Simulation summary

Within DFT (LDA), ZrNbMoPd in F-43m, no. 216 is found to have a unit-cell volume of 265.2 Å³ and a number of formula units Z of 4.